First-principles data

| Crystal | Space group | Theory | Result |
|---|---|---|---|
| Cr2Rh5Ge | Pbam | DFT (r2SCAN) | closest Rh–Ge contact distance 2.51 Å; closest Cr–Rh contact distance 2.62 Å |
| BaPdO3 | C2/m | DFT (r2SCAN) | closest Pd–O contact distance 2.01 Å; closest Ba–O contact distance 2.76 Å |
| K4PbF6 | R-3c | DFT (r2SCAN) | closest Pb–F contact distance 2.41 Å; closest K–F contact distance 2.64 Å |
| La$_{2}$Sc$_{2}$Bi$_{2}$P | I4/mmm, tetragonal | r2SCAN+rVV10 | closest Sc–P contact distance 2.44 Å; closest La–P contact distance 2.85 Å; closest Sc–Bi contact distance 3.27 Å |
| Li$_{2}$CuAsO$_{4}$ | Pmn2$_{1}$, orthorhombic | DFT (r2SCAN) | closest As–O contact distance 1.69 Å; closest Li–O contact distance 1.94 Å; closest Cu–O contact distance 2.00 Å |
| GdRh$_{4}$B$_{4}$ | P4$_{2}$/nmc, tetragonal | DFT (r2SCAN) | shortest B–B distance 1.81 Å; closest Rh–B contact distance 2.20 Å; closest Gd–Rh contact distance 2.96 Å |
| Cs$_{2}$AgBiF$_{6}$ | Fm$\bar{3}$m, cubic | DFT (r2SCAN) | closest Bi–F contact distance 2.26 Å; closest Ag–F contact distance 2.42 Å; closest Cs–F contact distance 3.31 Å |
| Sc$_{4}$GeSe$_{2}$S | P2/m, monoclinic | DFT (r2SCAN) | closest Sc–Ge contact distance 2.64 Å; closest Sc–S contact distance 2.64 Å; closest Sc–Se contact distance 2.77 Å |
| Ca$_{3}$MgNi$_{2}$ | C2/m, monoclinic | r2SCAN+rVV10 | shortest Ni–Ni distance 2.32 Å; closest Mg–Ni contact distance 2.60 Å; closest Ca–Ni contact distance 2.82 Å |
| Gd$_{2}$Ge$_{2}$O$_{7}$ (gadolinium pyrogermanate) | C2/m, monoclinic | DFT (r2SCAN) | closest Ge–O contact distance 1.74 Å; closest Gd–O contact distance 2.28 Å |
| Mo$_{3}$Rh$_{4}$ | Immm, orthorhombic | DFT (r2SCAN) | shortest Rh–Rh distance 2.68 Å; closest Mo–Rh contact distance 2.69 Å |
| Cs8Au3Br4F | R-3m | r2SCAN+rVV10 | closest Cs–F contact distance 3.25 Å; closest Cs–Au contact distance 3.51 Å; closest Cs–Br contact distance 3.53 Å |
| CuMoF$_{6}$ | P$\bar{1}$, triclinic | r2SCAN+U | closest Cu–F contact distance 1.89 Å; closest Mo–F contact distance 1.92 Å |
| ScPaTi2O8 | I-4 | DFT (r2SCAN) | closest Ti–O contact distance 1.85 Å; closest Sc–O contact distance 2.20 Å; closest Pa–O contact distance 2.24 Å |
| Y$_{3}$ScRh$_{4}$ | P4/mmm, tetragonal | DFT (r2SCAN) | closest Sc–Rh contact distance 2.82 Å; closest Y–Rh contact distance 2.94 Å |
| Zr3Pd2CuAl3 | P-62m | DFT (r2SCAN) | closest Cu–Al contact distance 2.50 Å; closest Pd–Al contact distance 2.72 Å; closest Zr–Pd contact distance 2.81 Å |